Computed values

formula & symmetry & method & result \\
\hline
Ce4IrSeS2 & P2/m & MACE-MPA-0 (machine-learned potential) & shear modulus (Hill average) 33.22 GPa; Young's modulus (Hill average) 84.09 GPa; Poisson's ratio (Hill average) 0.266; longitudinal speed of sound in a polycrystal 3.714 km/s; transverse speed of sound in a polycrystal 2.098 km/s; elastic Debye temperature 238.8 K \\
Zn4Ga6Al5In & C2/m & MACE-MPA-0 (machine-learned potential) & shear modulus (Hill average) 7.06 GPa; Young's modulus (Hill average) 20.38 GPa; highest zone-centre vibration of the computed cell 193.3 cm⁻¹; energy of mixing from Zn2Ga3Al3 and Zn2Ga3In3 in the Immm structure 18.03 meV/atom; Poisson's ratio (Hill average) 0.443; longitudinal speed of sound in a polycrystal 3.546 km/s \\
ordered Ta₀.₅Nb₀.₅TiC & #156 & MACE-MPA-0 (machine-learned potential) & shear modulus (Hill average) 69.37 GPa; Young's modulus (Hill average) 186.1 GPa; elastic constant C11 375.3 GPa; elastic constant C12 132.2 GPa; elastic constant C13 99.97 GPa; elastic constant C33 351.4 GPa \\
ordered YSc₂Al₁.₅In₀.₅N₅ & #12 & SevenNet-0 (machine-learned potential) & shear modulus (Hill average) 99.39 GPa; Young's modulus (Hill average) 255.0 GPa; highest zone-centre vibration of the computed cell 673.4 cm⁻¹; energy of mixing from YSc2In2N5 and YSc2Al2N5 in the C2/m structure -2.110 meV/atom; Poisson's ratio (Hill average) 0.283; longitudinal speed of sound in a polycrystal 8.088 km/s \\